Computed values

1. SrSnS3 (R-3, no. 148): DFT-HSE06 theoretical band gap 2.58 eV
2. La3AlO (Cmcm): r2SCAN+rVV10 electrons per atom (filled shells, La 5d) 2.0, band centre from the Fermi level (filled shells, La 5d) -1.65 eV, electrons per atom (filled shells, La 4f) 0.1, band centre from the Fermi level (filled shells, La 4f) -1.84 eV, electrons per atom (filled shells, Al 3p) 2.1, band centre from the Fermi level (filled shells, Al 3p) -1.22 eV
3. PtSi2P4 (P-3m1): r2SCAN+rVV10 net moment 0.00 μB/atom
4. 1L-WS2 contacted by Co(0001): r2SCAN+rVV10 unrelaxed work of separation 1.097 J/m², spacing 2.257 Å, work function of the contact 5.186 eV, change of vacuum level on adding the sheet -0.635 eV